Within PBEsol+DMFT, Zr3PtNiMnAl3 in P-6 is found to have a Sommerfeld constant of 17.586 mJ/(mol K²). cubic PtRuP in F4̄3m, cubic (ε_biax = -1% in the (110) plane) was studied in PBEsol+DMFT, where its Sommerfeld constant equals 2.532 mJ/(mol K²). Within PBEsol+DMFT, B19 PtV is found to have a Sommerfeld constant of 6.238 mJ/(mol K²). Within PBEsol+DMFT, hexagonal Al₉V₂Sr in P6/mmm, hexagonal is found to have a Sommerfeld constant of 20.52 mJ/(mol K²). Within PBEsol+DMFT, tetragonal Al₅CoFe₄ in P4/mmm, tetragonal is found to have a Sommerfeld constant of 47.18 mJ/(mol K²). Within PBEsol+DMFT, trigonal AlAgCo₂ in P3m1, trigonal (uniaxial [11̄00] strain of +2%, laterally clamped) is found to have a Sommerfeld constant of 65.36 mJ/(mol K²). WMoPAs3 in Cm was studied in PBEsol+DMFT, where its Sommerfeld constant equals 4.374 mJ/(mol K²). Within PBEsol+DMFT, tetragonal Co₂LaSrN₂ in P4̄m2, tetragonal is found to have a Sommerfeld constant of 42.048 mJ/(mol K²). Within PBEsol+DMFT, orthorhombic Ru₃TiO₈ in Immm, orthorhombic is found to have a Sommerfeld constant of 43.57 mJ/(mol K²). Ti12CuNi3 in I4/mmm was studied in PBEsol+DMFT, where its Sommerfeld constant equals 46.67 mJ/(mol K²). rhombohedral Fe₇Nb₆ in R3̄m, rhombohedral (external pressure of 8 GPa) was studied in PBEsol+DMFT, where its Sommerfeld constant equals 83.15 mJ/(mol K²). Y2MnPt3Si4 in P-4m2 was studied in PBEsol+DMFT, where its Sommerfeld constant equals 18.68 mJ/(mol K²).